With r2SCAN+DMFT on the frontier bands at 600 K, paramagnetic, we obtain for Ca2VO4 in Pbca, orthorhombic (bands: r2scan, kelvin: 600) a theoretical paramagnetic-state energy gap from dynamical mean-field theory applied to the frontier bands of 1.6 eV and a frontier-band DMFT long-time local moment of 1 μ_B.